DFT results

crystal	symmetry	system	theory	remark	result
GeTe2 (germanium ditelluride)	Fdd2	-	r²SCAN+rVV10	-	shear modulus 9.8 GPa; Young's modulus 24.8 GPa; Poisson ratio 0.27; density 4.97 g/cm³; hydrostatic bulk modulus 17.7 GPa; universal anisotropy index 0.57
Ga3PdCa2	P63/mmc	-	r²SCAN	-	interband ε2 (0.5 eV) 52; interband ε2 (0.75 eV) 42; interband ε2 (1 eV) 29; interband ε2 (1.25 eV) 32; interband ε2 (1.5 eV) 35; interband ε2 (2 eV) 16
AlZrSb2	Amm2	-	GGA-PBEsol	without LO-TO splitting	top optical phonon 287 cm⁻¹
rock-salt lead(II) selenide	-	point defect As(Se), in the growth regime where the defect forms most readily	r²SCAN+rVV10 with HSE06 band edges	-	formation energy with Fermi level in mid gap 0.16 eV
AlNa3Se3	P21/c	-	r²SCAN+rVV10	-	mean Bader basin volume (Na) 10.1 Å³; mean Bader basin volume (Al) 5.9 Å³; mean Bader basin volume (Se) 45.6 Å³
RuCuO4	P21/c	-	r²SCAN+U	-	net moment 0.11 μB per atom
Si2N2O (disilicon dinitride oxide)	Cmc21	nearest-neighbor N(O)–B(Si) pair	r²SCAN	-	lowest energy found relative to the nearest pair (charge -2, 3.34 Å apart) -0.53 eV; lowest energy found relative to the nearest pair (charge -2, 3.69 Å apart) -0.60 eV; lowest energy found relative to the nearest pair (charge -2, 3.76 Å apart) -0.61 eV; lowest energy found relative to the nearest pair (charge -2, 4.0 Å apart) -0.63 eV
PtGe2	Cmce	-	r²SCAN	-	elastic constant (C44) 46.7 GPa; elastic constant (C55) 20.2 GPa; elastic constant (C66) 4.4 GPa
RhAuF5	C2/c	-	r²SCAN	-	field gradient Vzz (Rh) 4.83 ×10²¹ V/m²; field gradient's asymmetry (Rh) 0.52
Ga2EuAs2O7	R32	-	r²SCAN shifted to the HSE06 gap	-	refractive index at 589 nm (across c) 1.84; refractive index at 589 nm (along c) 1.79
TeO3 (tellurium trioxide)	C2/m	-	r²SCAN+rVV10 shifted to the HSE06 gap	-	refractive index at long wavelengths 1.88; electronic permittivity 3.53; refractive index at 589 nm 1.91; birefringence at long wavelengths 0.093; birefringence at 589 nm 0.095; Abbe number 35
Sr6Ge2NS	P21/c	-	r²SCAN+rVV10	-	volume 30.0 Å³ per atom
GeS (germanium monosulfide)	P4/nmm	(103) surface, terminated by S over Ge and S	r²SCAN+rVV10	-	empty surface states below conduction bottom 0.14 eV; tensile surface stress averaged over directions 1.1 N/m
MnCeRbS3	Cmcm	-	r²SCAN+rVV10	-	band centre from the valence band top (filled shells, Mn 3d) -3.73 eV; electrons per atom (filled shells, S 3p) 4.9; band centre from the valence band top (filled shells, S 3p) -3.41 eV
C14H12N2S4	P-1	-	r²SCAN+D3(BJ)	doubtful	mean electron mass 2.19 electron masses
Rh3ScY2	P4/mmm	-	r²SCAN	-	permittivity at 633 nm (ε1) -4.7; permittivity at 633 nm (ε2) 9.8